NaTmO₂ (#166) was studied in r²SCAN, where its unit cell volume (hexagonal axes, Z = 3) equals 157.8 Å³. Within BEEF-vdW, InScB₂As₄ (#121) is found to have a unit cell volume (Z = 2) of 321.2 Å³ and a volume per atom of 20.07 Å³.